DFT results

At the r2SCAN+rVV10 level, CsPaF6 (Cmme) shows a volume of the conventional unit cell (Z = 4) of 609.3 Å³.